DFT results

AgTiZr [I4mm] by PBEsol+DMFT => largest screened d-shell local moment in the paramagnetic phase 0.147 μ_B, maximum equal-time d-shell moment 1.662 μ_B, quasiparticle mass enhancement 1.113
InAu2Ti3 [P4/mmm] by PBEsol+DMFT => largest screened d-shell local moment in the paramagnetic phase 0.465 μ_B, maximum equal-time d-shell moment 1.716 μ_B
PbSn2Ti3Zr3 [P-62m] by PBEsol+DMFT => largest screened d-shell local moment in the paramagnetic phase 0.209 μ_B, maximum equal-time d-shell moment 1.678 μ_B, quasiparticle mass enhancement 1.166
CuBaSO [Pmmm] by PBEsol+DMFT => largest screened d-shell local moment in the paramagnetic phase 0.007 μ_B, maximum equal-time d-shell moment 0.367 μ_B, quasiparticle mass enhancement 1.001
W3NbAl2N2 [P3m1] by PBEsol+DMFT => largest screened d-shell local moment in the paramagnetic phase 0.145 μ_B, maximum equal-time d-shell moment 1.690 μ_B, quasiparticle mass enhancement 1.024
Mn3STe2 [Imm2], same cell size and shape as Zn3STe2 by PBEsol+DMFT => largest screened d-shell local moment in the paramagnetic phase 4.731 μ_B, maximum equal-time d-shell moment 4.759 μ_B
tetragonal scheelite BVO, nickel incorporated on the vanadium sublattice, on 1 of 4 sublattice sites by PBEsol+DMFT => largest screened d-shell local moment in the paramagnetic phase 0.350 μ_B, maximum equal-time d-shell moment 1.374 μ_B
Cu2Cr4CN [Pmm2], +1.5% [001] uniaxial strain, lateral dimensions fixed by PBEsol+DMFT (remark: doubtful: differences from other cells or methods may come from unequal k-meshes, smearings or other settings) => largest screened d-shell local moment in the paramagnetic phase 1.178 μ_B, maximum equal-time d-shell moment 2.394 μ_B, quasiparticle mass enhancement 1.791
BaNi2Sb2 [I4/mmm] by PBEsol+DMFT => largest screened d-shell local moment in the paramagnetic phase 0.067 μ_B, maximum equal-time d-shell moment 0.939 μ_B, quasiparticle mass enhancement 1.277
In4Rh2IrBa [R-3m] by PBEsol+DMFT => largest screened d-shell local moment in the paramagnetic phase 0.061 μ_B, maximum equal-time d-shell moment 1.139 μ_B, quasiparticle mass enhancement 1.059
C15 Ni2Sc by PBEsol+DMFT => largest screened d-shell local moment in the paramagnetic phase 0.053 μ_B, maximum equal-time d-shell moment 1.018 μ_B, quasiparticle mass enhancement 1.244
chromium monophosphide(100) [I41md], film 9.0 angstroms in thickness by PBEsol+DMFT => largest screened d-shell local moment in the paramagnetic phase 3.669 μ_B, maximum equal-time d-shell moment 3.870 μ_B